DFT results

We ran r2SCAN on intermetallic CaAuIn3 (I4mm) and found that its reflectance at a wavelength of 450 nm is 62 %, its reflectance at a wavelength of 550 nm is 63 %, its reflectance at a wavelength of 633 nm is 64 % and its reflectance at a wavelength of 650 nm is 64 %.
We ran a learned potential on amorphous Sr0.49Si0.41Y0.1O1.46 and found that its density (d) is 3.822 g cm⁻³, its number density is 65.326 atoms/nm³ and its mean cationic coordination number is 5.676.
We ran r2SCAN+rVV10 on a (11-1)-oriented surface of rosickyite (S) and found that its surface energy is 0.13 J m-2.
When Ca5In2 (Ibam) is calculated with r2SCAN, the formation energy is -0.42 eV per atom.
When Sr2WN3 (P-1) is calculated with r2SCAN + spin-orbit coupling (remark: The undoped crystal's own electrons and holes change the coefficient by 10 μV/K or more up to 10¹⁹ per cm³ at 900 K, and the second set's often at heavier doping and lower temperature too. Those values, of which some even have their sign reversed, hang on the gap, and on giving electrons and holes the same relaxation time. r2SCAN usually makes a gap too narrow. HSE06 gives these bands a gap of 1.71 eV), the intrinsic σ/τ at 600 K is 0.00021 ×10¹⁸ per Ω m s and the intrinsic σ/τ at 900 K is 0.014 ×10¹⁸ per Ω m s.
When intermetallic Mg3MnPd6 (P2_1/m) is calculated with r2SCAN, the g(E_F) is 0.28 per eV per atom.
When Si(Ge) in lanthanum indium germanide (La3In4Ge) (I4/mcm) (site fraction 1/4) is calculated with PBEsol, the substitution energy is 0.44 eV.
When AlICl6 (P2_1) is calculated with r2SCAN+rVV10, the energy above the hull (EAH) is 9 meV per atom, the cohesion energy is 2.73 eV per atom, the crystal density is 2.68 g cm⁻³ and the formation enthalpy with spin-orbit coupling is -1.098 eV per atom. Measurements on AlICl6 (monoclinic) find a density of 2.64 g/cm³ (single crystal, X-ray density, single-crystal X-ray diffraction).
When Ca2PtH4 (Pmmn) is calculated with r2SCAN, the Ca-site V_zz is -0.70 ×10²¹ V/m², the EFG asymmetry parameter η at the Ca site is 0.62, the size of the Ca NMR quadrupolar coupling C_Q is 0.690 MHz and the highest-frequency Ca NQR line is 0.142 MHz.
When strontium zirconium fluoride (SrZr2F11) (Ibam) is calculated with HSE06, the calculated band gap in one spin channel is 8.48 eV.
When Ga2Se2S (Cc) is calculated with r2SCAN, the effective hole mass along a direction tilted 11° from the c axis is 0.42 m_e, the hole mass 11° off the bc-plane normal is 2.3 m_e and the m*_h,b is 6.1 m_e.
We ran PBEsol on a (111)-oriented slab of lanthanum indium nitride (La6In2N) (slab thickness of about 12 Å, indexed in the ordered cell, In atoms nearest the surface replaced with Tl) and found that its work function Φ is 3.05 eV.
When strontium nickel platinum silicide (Sr2NiPt3Si4) (P-4m2) is calculated with r2SCAN, the bulk resistivity times mean free path along the axis where the product is largest is 42.6 ×10⁻¹⁶ Ω m².
We ran r2SCAN+rVV10 on rubidium calcium magnesium bromide (Rb3CaMg2Br9) (P-3m1) and found that its average QTAIM atomic volume of Rb is 30.5 Å^3, its average QTAIM atomic volume of Ca is 12.9 Å^3, its average QTAIM atomic volume of Mg is 5.8 Å^3 and its average QTAIM atomic volume of Br is 39.6 Å^3.
We ran r2SCAN on intermetallic Ti4RhIr3 (I4/mmm) and found that its titanium 3d density of states at the Fermi energy per eV per titanium atom is 1.32, its rhodium 4d density of states at the Fermi energy per eV per rhodium atom is 0.46 and its iridium 5d density of states at the Fermi energy per eV per iridium atom is 0.39.
When Sr2CaPtO6 (P21/c) (at 300 K) is calculated with r2SCAN, the 50% thermal conductivity accumulation frequency at 100 nm grain size is 57 cm-1 and the 90% thermal conductivity accumulation frequency at 100 nm grain size is 147 cm-1.